Within r2SCAN, the a-SiO2/a-HfO2 interface with Nd–P oxide interlayer (cation ratio 50:50) (remark: a learned potential made the glass) is found to have a shift in threshold voltage of -0.519 V, an increase in total thickness (Δd) of 3.25 Å and an E_form per cation w.r.t. crystalline oxide of -0.881 eV.